According to HSE, Ir2ZnGa (P4/mmm, no. 123) has a unit cell volume of 54.54 Å³ and a number of atoms in the cell of 4. According to PET-OMat-S (machine-learned potential), HgCd2S2Se (P3m1, no. 156) has a cell volume (Z = 1) of 165.8 Å³ and a volume per atom of 27.64 Å³. At the r²SCAN level, Ba2LuSi2O2Se4F3 (P4/mmm, no. 123) shows a cell volume V of 697.8 Å³ and a number of formula units Z of 2. According to r2SCAN+rVV10, MgAl2Te3Se (R3m, no. 160) has a volume of the conventional unit cell (hexagonal axes, 21 atoms) of 615.7 Å³. At the GGA-PBE level, FeCoSi2 (P2_1, no. 4) shows a unit-cell volume of 88.04 Å³ and a number of formula units Z of 2. According to r²SCAN, Ir8Li3MgGe4 (I4/mmm) has a unit-cell volume of 425.9 Å³ and a number of formula units Z of 2. At the GGA-PBEsol level, Zr2NO (R-3m, no. 166) shows a unit cell volume (hexagonal axes) of 142.0 Å³, a number of atoms in the cell of 12 and a volume per atom of 11.83 Å³. At the r2SCAN+rVV10 level, ScGeSe (P-3m1, no. 164) shows a unit cell volume (Z = 2) of 139.4 Å³. At the LDA level, NaLi2AsBr6 (R-3, no. 148) shows a unit cell volume (hexagonal axes) of 738.8 Å³, a number of formula units Z of 3 and a volume per atom of 24.63 Å³. According to GGA-PBEsol, LiAgCl2 (P-4m2) has a unit cell volume (Z = 1) of 90.72 Å³. According to r2SCAN+U, OsMoCl8 (P2, no. 3) has a cell volume V (10 atoms) of 261.3 Å³. At the HSE level, Pd3Ni3AgAu2In6 (R3) shows a unit cell volume (hexagonal axes, Z = 3) of 814.1 Å³ and a volume per atom of 18.09 Å³. At the r²SCAN level, Ir2HfAl (P4/mmm, no. 123) shows a volume of the unit cell (Z = 1) of 62.20 Å³. According to GFN1-xTB (tight binding), Ga5P4Sb (Cm, no. 8) has a volume of the conventional unit cell of 473.9 Å³ and a number of formula units Z of 2. According to r²SCAN, BeAg2GeTe4 (I-42m, no. 121) has a volume of the unit cell of 462.0 Å³, a number of atoms in the cell of 16 and a volume per atom of 28.87 Å³. According to r²SCAN, Fe6Ga (R-3m) has a volume of the conventional unit cell (hexagonal axes, Z = 3) of 250.3 Å³. According to SevenNet-l3i5 (machine-learned potential), Cu6InSn (P4/mmm, no. 123) has a unit-cell volume (8 atoms) of 115.3 Å³. At the r²SCAN level, Zr2AgN (Cmcm, no. 63) shows a unit-cell volume of 259.7 Å³ and a number of formula units Z of 4. According to PET-OMat-S (machine-learned potential), RuPtAg2Al8 (C2, no. 5) has a cell volume (Z = 2) of 400.1 Å³. According to GGA-PBEsol, α-cristobalite germanium dioxide has a unit-cell volume of 178.2 Å³ and a number of formula units Z of 4. According to MACE-MPA-0 (machine-learned potential), ScFe5 (P6/mmm) has a conventional cell volume of 81.55 Å³ and a number of formula units Z of 1. According to r²SCAN, RbCrI3 (C2/m, no. 12) has a cell volume V (Z = 4) of 792.5 Å³. According to GGA-PBEsol, BaAuAg (C2/m, no. 12) has a unit cell volume (12 atoms) of 329.7 Å³. According to GGA-PBEsol, HfRu2Cu (P4/mmm) has a unit cell volume of 57.58 Å³ and a number of atoms in the cell of 4.